| Crystal | Space group | Case | Theory | Result |
|---|---|---|---|---|
| HfSnSe4 | P-3m1 | -1% biaxial strain in the (0001) plane | r²SCAN+D3(BJ) | lowest optical phonon at the zone centre (negative if imaginary) 20.25 cm⁻¹ |
| MnSn2F6 | C2/c, No. 15 | - | r²SCAN+U+rVV10 | sizes of spin moments (with spin-orbit coupling, Mn) 4.17 μB; net spin moment (with spin-orbit coupling) 5.00 μB per formula unit |
| Li2AgThCl8 | P-1, No. 2 | - | r²SCAN+rVV10 shifted to the HSE06 gap | computed onset above band gap 0.05 eV; onset of direct absorption at 10 per μm 1.60 eV; direct absorption at 589 nm 7.8 per μm; efficiency of an ideal solar cell 0.5 μm thick by direct absorption 23.3 % |
| YSc2Ga2N5 | I4/mmm, No. 139 | - | SevenNet-0 (machine-learned potential) | volume 12 Å³/atom |
| Y2Co3Si | R-3m, No. 166 | - | r²SCAN | field gradient Vzz (Si) 0.63 ×10²¹ V/m²; field gradient's asymmetry (Si) 0.00 |
| CaCuZnGa2 | I-4m2, No. 119 | - | r²SCAN | resistivity times mean free path along worst axis 10.6 ×10⁻¹⁶ Ω m² |
| MgZnBi | C2/m, No. 12 | - | r²SCAN+rVV10 | electrons per atom (filled shells, Zn 3d) 10; band centre from the Fermi level (filled shells, Zn 3d) -7.93 eV; electrons per atom (filled shells, Bi 6s) 1.9; band centre from the Fermi level (filled shells, Bi 6s) -11.12 eV; electrons per atom (filled shells, Bi 6p) 4.2; band centre from the Fermi level (filled shells, Bi 6p) -2.67 eV |
| Mn2Fe3 | P4/mmm, No. 123 | - | r²SCAN | electrons per atom (filled shells, Mn 3d) 5.7; band centre from the Fermi level (filled shells, Mn 3d) -2.71 eV; electrons per atom (filled shells, Fe 3d) 6.7; band centre from the Fermi level (filled shells, Fe 3d) -2.87 eV |
| MgCdSeS | P3m1, No. 156 | - | r²SCAN+rVV10 | density 4.05 g/cm³; energy above competing phases 64 meV/atom; cohesive energy 3.38 eV/atom |
| Ce2PtSi2 | C2/m, No. 12 | - | HSE06 | computed band gap 0.0 eV |
| Ni2AlGe3 | P-4m2, No. 115 | - | r²SCAN | bulk modulus 127 GPa |
| Rb2AgLuCl6 | Fm-3m, No. 225 | - | r²SCAN+rVV10 | energy above hull 6 meV/atom; cohesive energy 3.88 eV/atom; density 3.88 g/cm³ |